Calculated properties

Calculations on Nb1 O8 Si2 Y1 (I-4m2, No. 119) with GGA-PBEsol yield a unit cell volume of 264.4 Å³ and a number of atoms in the cell of 24.
With PET-MAD-S 1.6 (machine-learned potential), we obtain for Cd2 Pb1 Rb2 Te4 (C2/m, No. 12) a unit cell volume (Z = 2) of 671.4 Å³ and a volume per atom of 37.30 Å³.
Calculations on Eu2 O2 Te1 (P-3m1, No. 164) with GGA-PBEsol yield a unit cell volume (Z = 1) of 100.6 Å³ and a volume per atom of 20.12 Å³.
Calculations on KNbNCl (P-6m2) with GGA-PBEsol yield a unit cell volume of 130.2 Å³, a number of formula units Z of 2 and a volume per atom of 16.27 Å³.
With r2SCAN+U, we obtain for F9 Mn1 Tl3 V2 (P-3m1, No. 164) a unit cell volume (15 atoms) of 223.7 Å³.
Calculations on Co1 Ir2 Ni1 Si4 (Pm, No. 6) with MACE-MPA-0 (machine-learned potential) yield a unit cell volume (Z = 1) of 106.3 Å³.
With GGA-PBEsol, we obtain for Nb2Fe3Sn2 (R3m) a unit cell volume (hexagonal axes) of 321.1 Å³, a number of atoms in the cell of 21 and a volume per atom of 15.29 Å³.
Calculations on Cr1 Cs2 O4 Rb1 (C2, No. 5) with r2SCAN+U yield a unit cell volume of 367.2 Å³ and a number of formula units Z of 2.
With r2SCAN+rVV10, we obtain for I1 Nb1 Te1 (C2/m, No. 12) a unit cell volume (Z = 4) of 349.1 Å³.
Calculations on B6 Cr9 Fe1 (I4/m, No. 87) with GGA-PBE yield a unit cell volume (Z = 2) of 291.2 Å³.
Calculations on Ba2MgSbO6 (Fm-3m) with r²SCAN yield a unit cell volume of 550.1 Å³ and a number of atoms in the cell of 40.
With GGA-PBEsol, we obtain for Co3 Pt1 (Imm2, No. 44) a unit cell volume (Z = 2) of 93.80 Å³.
Calculations on Au1 Cu1 Sn2 (P-3m1, No. 164) with PET-OMat-S (machine-learned potential) yield a unit cell volume of 86.48 Å³ and a number of atoms in the cell of 4.
Calculations on Hg1 K3 P2 Rb1 (R3m, No. 160) with GGA-PBEsol yield a unit cell volume (hexagonal axes) of 755.9 Å³, a number of formula units Z of 3 and a volume per atom of 36.00 Å³.
With r²SCAN, we obtain for Zr5Ti2N6H2 (R-3m) a unit cell volume (hexagonal axes) of 484.2 Å³ and a number of atoms in the cell of 45.
With GGA-PBEsol, we obtain for Hf1 K1 La1 O6 Pb1 (F-43m, No. 216) a unit cell volume of 569.1 Å³, a number of formula units Z of 4 and a volume per atom of 14.23 Å³.
With PET-OMAD-S (machine-learned potential), we obtain for CaCu5-type YCu$_{5}$ a unit cell volume of 85.71 Å³, a number of formula units Z of 1 and a volume per atom of 14.29 Å³.
Calculations on Ge1 Ru2 Ta1 (Fm-3m, No. 225) with r²SCAN yield a unit cell volume of 234.3 Å³, a number of formula units Z of 4 and a volume per atom of 14.65 Å³.
With GGA-PBEsol, we obtain for C4 Hf1 Si2 Ta1 (P3m1, No. 156) a unit cell volume of 100.4 Å³ and a number of formula units Z of 1.
With r²SCAN, we obtain for B2 Ba1 O6 Zr1 (R-3, No. 148) a unit cell volume (hexagonal axes, Z = 3) of 394.5 Å³.
With Stillinger-Weber (force field), we obtain for Cd2 Se3 Te1 Zn2 (Pm, No. 6) a unit cell volume of 212.8 Å³ and a number of atoms in the cell of 8.
Calculations on Al2 Ir1 Ni3 Ru6 (P3m1, No. 156) with GGA-PBEsol yield a unit cell volume (12 atoms) of 154.9 Å³ and a volume per atom of 12.91 Å³.
With r²SCAN, we obtain for Ge2 Pt1 Rb2 (P-3m1, No. 164) a unit cell volume (Z = 1) of 210.1 Å³ and a volume per atom of 42.02 Å³.
With r²SCAN, we obtain for C40 TaSi$_{2}$ (P6$_{2}$22, No. 180) a unit cell volume of 129.7 Å³ and a number of atoms in the cell of 9.